| Formula | Space group | Case | Theory | E_form (E_F at midgap) [eV] |
|---|---|---|---|---|
| Cd3MgTe4 | No. 215 | Mg-on-Cd antisite defect, defect formation energy minimized over growth conditions | r²SCAN+rVV10 with HSE06 band edges | 0.01 |